crystal  symmetry  case  functional  remark  result
Tl3Mo2Br9  P1  -  r²SCAN+rVV10  -  mass per unit volume 6.08 g cm⁻³; energy relative to competing phases -10 meV per atom; cohesive energy per atom 3.17 eV atom⁻¹
YAu2  I4/mmm  in the ScAu2 lattice  PET-OMAD-S (machine-learned potential)  -  lowest ω_opt(Γ) (< 0 if imaginary) 116.3 cm⁻¹
Zr5NiSb3  P63/mcm  -  DFT (r2SCAN)  -  cell volume per atom 20.6 Å³ per atom
LiEu2CuSb2  P-6m2  -  DFT (r2SCAN)  -  bulk modulus B 45 GPa
RuRh  P-3m1  -  DFT (PBEsol)  -  mass per unit volume 12.61 g cm⁻³; mean nearest-neighbour distance 2.611 Å; lattice parameter a 2.694 Å; c 8.551 Å; avg. NN distance at the Rh site (12 neighbors) 2.685 Å
LaCoNS  P63mc  -  r²SCAN+rVV10  -  formation energy -1.25 eV atom⁻¹
YHgTlPb  P42/mmc  -  DFT (r2SCAN)  -  cell volume per atom 26.1 Å³ per atom
BaAgCuS2  I-4m2  -  hybrid DFT (HSE06)  -  theoretical minimum vertical gap between the valence and conduction bands 2.04 eV
RbMn2As2H  I4mm  -  DFT (r2SCAN)  -  largest altermagnetic splitting between spin-up and spin-down bands 0.84 eV; average altermagnetic (AM) splitting of opposite-spin bands 0.278 eV; energy of the lowest non-altermagnetic order relative to the lowest altermagnetic order 16.6 meV per magnetic atom
half-Heusler MgNiSb  F-43m  -  DFT (r2SCAN)  doubtful: it includes the strain energy of another functional's geometry  formation energy -0.45 eV atom⁻¹
U2Si  C2/m  -  DFT (PBE)  -  mass per unit volume 14.36 g cm⁻³; energy relative to competing phases -26 meV per atom; cohesive energy per atom 6.02 eV atom⁻¹; N(E_F) 1.85 per eV per atom
Sb3As  R-3m  (0001) biaxial strain, ε = -1.5%  DFT (PBE)  -  cell volume per atom 29.4 Å³ per atom
Ac  -  thin film exposing the (110) face, ca. 10 Å thick, outermost actinium exchanged for lanthanum  DFT (r2SCAN)  -  mean density of states in a window of roughly ±0.2 eV centred on E_F 1.722 states/eV per atom
Ti4InC3  R-3m  -  DFT (r2SCAN)  -  magnetic moment 0.00 μ_B/atom
NaFeN  P63mc  -  DFT (PBE)  -  theoretical smallest direct gap 0.651 eV
LiNbSi2O7·3H2O  P1  -  DFT (r2SCAN)  -  formation energy -2.04 eV atom⁻¹